DFT results

Q: What does SevenNet-l3i5 (machine-learned potential) give for Ga4 Se1 Te5 [Imm2, orthorhombic]?
A: The V/N is 27 Å^3/atom.

Task: estimate the GGA-PBEsol result for Na1 Pb1 Sb1 [F-43m, cubic].
Answer: lowest Γ-point phonon frequency excluding acoustic modes (imaginary reported as negative) 93.30 cm⁻¹

Q: What does r²SCAN give for Au2 Cu1 In3 Sc3 [P-62m, hexagonal]?
A: The CIE L* is 78, the a* value is -1, the yellowness (b*) is 7 and the CIELAB chroma C* is 7.

Task: estimate the the study of adsorption in HSE06 (starting from r2SCAN's structures) result for a (001) slab of Ag5 Al5 La2 [Pmmm, orthorhombic].
Answer: HSE06 adsorption energy of COOH -1.83 eV, adsorption energy of COOH relative to that of HCOO at the HSE06 level 1.349 eV and HSE06 adsorption energy of HCOO -3.18 eV

Task: estimate the r2SCAN with HSE06 band edges result for V_Ag in Ag1 F1 O3 S1 [P21, monoclinic] (Wyckoff 2a (0.21, 0, 0.19), at the chemical potential limit that most favors the defect) (remark: further charges may be stable; Its formation energy is below zero at every Fermi level, so either the crystal takes up this defect in bulk, or a competing phase that would limit it isn't listed).
Answer: formation energy at the VBM for charge state 0 -0.41 eV and formation energy at the VBM for charge state -1 1.33 eV

Task: estimate the r²SCAN result for a (100) slab of As3 Be2 Ge2 P1 [C2, monoclinic] (terminated by half a layer of As, with BeGe beneath, from the bulk band edges).
Answer: VBM depth below vacuum 5.3 eV

Q: What does G0W0+BSE give for Al2 O6 Ti1 Zn1 [R3, rhombohedral]?
A: The binding energy of the first direct exciton is 0.898 eV, the excitation energy of the lowest-lying bright excitonic state is 4.700 eV and the 589 nm refractive index with excitonic contributions included is 2.010.

Task: estimate the GW (G₀W₀@PBE) result for Al3 As1 P2 [I-4m2, tetragonal].
Answer: computed electronic band gap 2.2 eV

Task: estimate the r²SCAN result for Fe2 Ir2 Ni3 [C2/m, monoclinic] (remark: metallic, and in good metals electrons carry most of the heat).
Answer: ratio of bulk to shear moduli (K/G) 2.36, longitudinal wave speed cL 5.30 km/s, transverse acoustic velocity 2.76 km/s, average acoustic velocity 3.09 km/s, characteristic Debye temperature Θ 400 K and κ_min 1.1 W/mK

Q: What does r²SCAN give for P_C (next to 3 Mo and 3 Ti) in C2 Mo3 N2 Ti1 [P3m1, trigonal] (site fraction 1/8)?
A: The substitution energy E_sub is 0.2 eV.

Q: What does r²SCAN give for CaMgRu2Ge2 [P4mm]?
A: The bulk modulus B is 82 GPa.

Q: What does HSE06 with spin-orbit coupling where it matters, over all directions give for HfSe2S [P21/m] (carriers: both)?
A: The average electron effective mass is 0.23 m_0.